Computed values

Within r2SCAN, Cs2(AsF6)Cl (R-3m) is found to have a conventional cell volume (hexagonal axes) of 1375 Å³ and a number of atoms in the cell of 60. GaB2As2Sb (I-4m2) was studied in LDA, where its unit cell volume equals 209.9 Å³ and its number of atoms in the cell equals 12. Within PBEsol+D3(BJ), Ba4AsP11 (P1) is found to have a unit cell volume of 374.0 Å³ and a number of formula units Z of 1. Y2MnO4 (Cmce) was studied in PBE+U, where its cell volume equals 386.1 Å³ and its number of atoms in the cell equals 28. Within r2SCANh, Ca7Zn8PdO16 (Pmn21) is found to have a volume of the unit cell (Z = 2) of 759.7 Å³. Within r2SCAN+rVV10, BaZn2O3 (I4/mmm) is found to have a volume of the conventional unit cell of 160.1 Å³ and a number of formula units Z of 2. Within r2SCAN+rVV10, rutile manganese(IV) oxide is found to have a volume of the unit cell of 54.60 Å³ and a number of formula units Z of 2. CaCdSn2O6 (R3) was studied in MACE-MPA-0 (machine-learned potential), where its unit cell volume (hexagonal axes) equals 411.1 Å³ and its number of formula units Z equals 3. SnGe2Si5 (Amm2) was studied in r2SCAN, where its unit-cell volume equals 358.2 Å³ and its number of formula units Z equals 2. Within PBEsol, NaTl2Bi (Fm-3m) is found to have a cell volume V of 469.6 Å³, a number of atoms in the cell of 16 and a volume per atom of 29.35 Å³. Within rev-vdW-DF2, SnClI3 (P63mc) is found to have a cell volume V of 432.3 Å³, a number of formula units Z of 2 and a volume per atom of 43.23 Å³. elemental selenium (C2/m) was studied in LDA, where its unit-cell volume (16 atoms) equals 425.5 Å³. V3B2C2 (R-3m) was studied in PBE, where its unit cell volume (hexagonal axes, Z = 3) equals 178.5 Å³. PdSiP2 (Ima2) was studied in r2SCAN, where its cell volume (32 atoms) equals 590.4 Å³ and its volume per atom equals 18.45 Å³. Eu2MgZnAl6 (C222) was studied in HSE06, where its unit-cell volume equals 439.2 Å³ and its number of formula units Z equals 2. alpha-PbO2-type germanium(IV) oxide (Pbcn) was studied in rigid-ion Morse (force field), where its unit cell volume equals 112.2 Å³, its number of formula units Z equals 4 and its volume per atom equals 9.347 Å³. Within LAK, Hg2SSe (P3m1) is found to have a volume of the unit cell of 118.3 Å³ and a number of formula units Z of 1. Li3In2Bi2 (C2/m) was studied in PET-MAD-S 1.6 (machine-learned potential), where its volume of the conventional unit cell (14 atoms) equals 337.0 Å³ and its volume per atom equals 24.07 Å³. Ag2PdO2 (Immm) was studied in RPBE, where its unit-cell volume equals 152.0 Å³ and its number of formula units Z equals 2. Within r2SCAN, Ti9N11 (P4/mmm) is found to have a conventional cell volume (Z = 1) of 198.0 Å³. Within r2SCAN, Ca7Si16O39 (R3) is found to have a conventional cell volume (hexagonal axes, 186 atoms) of 2902 Å³ and a volume per atom of 15.60 Å³. Within PBE+D3, C6H3N2Br5 (P1) is found to have a volume of the conventional unit cell of 299.5 Å³, a number of formula units Z of 1 and a volume per atom of 18.72 Å³. Within PBE, TaAlRu2 (P4/mmm) is found to have a unit cell volume (Z = 1) of 59.21 Å³ and a volume per atom of 14.80 Å³. ZnBi (Pbca) was studied in MACE-MPA-0 (machine-learned potential), where its cell volume (Z = 8) equals 445.8 Å³. Within vdW-DF3-opt2, NiCu3Al2 (Cmmm) is found to have a unit cell volume of 146.1 Å³ and a number of atoms in the cell of 12. IrV2O5 (Pm) was studied in r2SCAN+U, where its unit cell volume equals 499.7 Å³, its number of atoms in the cell equals 48 and its volume per atom equals 10.41 Å³. Within HSE12, Sr2PdPt (R3m) is found to have a volume of the conventional unit cell (hexagonal axes, Z = 3) of 410.2 Å³. Within rVV10, ordered MoSe1.5Te0.5 (R3m) is found to have a volume of the conventional unit cell (hexagonal axes) of 405.3 Å³ and a number of atoms in the cell of 18. caesium tetrachloromercurate (C2221) was studied in r2SCAN+rVV10, where its volume of the conventional unit cell equals 988.1 Å³, its number of formula units Z equals 4 and its volume per atom equals 35.29 Å³. AgIn (P-6m2) was studied in LDA, where its unit-cell volume equals 38.61 Å³ and its number of atoms in the cell equals 2. Within PBEsol, ScTaAl2As2 (F222) is found to have a volume of the conventional unit cell of 400.2 Å³ and a number of formula units Z of 4. Within r2SCAN, Mg2CdZnS4 (I-42m) is found to have a unit cell volume of 359.5 Å³ and a number of formula units Z of 2.